Simulation summary

## RaSrMgMoO6 (F-43m)
HSE results
lowest optical phonon at the zone centre (negative if imaginary): 52.06 cm⁻¹

## (100) ScGeO surface (No. 129), terminated by a half-occupied layer of ScGeO over ScGeO
r²SCAN results
work function: 3.78 eV

## C₂₆H₂₆S₂ (No. 2)
r²SCAN+rVV10 results
electron density of states mass: 6.4 m_e
effective density of conduction states at 300 K: 4.1e+20 per cm³
distance to the next conduction band: 0.83 eV
hole mass: 2.7 m_e
hole density of states mass: 3.6 m_e
effective density of valence states at 300 K: 1.7e+20 per cm³

## (010) CdZn₄Se₃Te₂ surface (No. 44), 6.3 Å thick film
HSE results
calculated smallest direct gap: 2.108 eV

## Ti₂IrAu (No. 123)
r²SCAN results
Neel temperature: 190 K
mean field temperature: 312 K
Curie Weiss temperature: 202 K
magnon bandwidth: 527 meV
fastest magnon speed: 23 km/s

## SmPdSi (No. 62)
r²SCAN results
formation energy: -0.98 eV per atom

## AgMg₂InSe₄ (No. 121), temp. 300 K
r²SCAN+rVV10 results
cubic forces at classical thermal displacements percent of harmonic: 23
four phonon percent of heat carrying phonons scattering: 29
tunnelling percent of conductivity: 5

## SrCaTeSe (No. 160), Fe-on-Ca substitution
r²SCAN+rVV10 with HSE06 band edges results
zero phonon line (hole capture at charge -1): 1.74 eV
relaxation energy (hole capture at charge -1): 0.33 eV
mean phonon energy (hole capture at charge -1): 19 meV
classical barrier to nonradiative capture (hole capture at charge -1): 1.50 eV
emission peak if radiative (hole capture at charge -1): 1.41 eV
emission width at 300 K (hole capture at charge -1): 0.32 eV

## diiridium trisulfide (No. 60), F-on-S substitution, Wyckoff 4c, x = 0, y = 0.55, z = 0.25, in the chemical potential limit that most favors the defect
r²SCAN with HSE06 band edges results
remark: further charges may be stable
formation energy with Fermi level at valence band top (charge +1): 0.15 eV
formation energy with Fermi level at valence band top (charge -1): 3.02 eV

## RbKBa₄O₅ (No. 10)
r²SCAN+rVV10 results
shear modulus: 23 GPa
Young's modulus: 56 GPa

## Ca4MgSe5 (R-3m), neutral Mg-on-Ca antisite (site 2 of 2), 30-atom cell, from the pure elements
vdW-DF2 results
remark: doubtful: it includes the strain energy of another functional's geometry
formation energy: 1.75 eV

## Sr₂Sc₂InGa (No. 74)
HSEsol results
volume: 29.8 Å³ per atom

## C₇H₅NO₅Sr (No. 2)
r²SCAN+rVV10 results
mean electron effective mass: 11.00 electron masses

## TiN (100)/CoCr₂O₄ (100) stack
r²SCAN+rVV10 with HSE06 band edges results
remark: this method failed a lab check: a barrier's change between two metals on one substrate
electron barrier: 1.91 eV
hole barrier: 1.94 eV

## RbIn₃S₅ (No. 10)
r²SCAN+rVV10 results
energy above hull: 0.0 meV/atom
cohesive energy: 3.66 eV/atom
density: 4.44 g/cm³

## CsZnSbBr₄Cl₂ (No. 5)
LDA results
remark: doubtful: it includes the strain energy of another functional's geometry
energy of mixing from CsZnSbCl6 and CsZnSbBr6 in the P312 structure: -1.715 meV/atom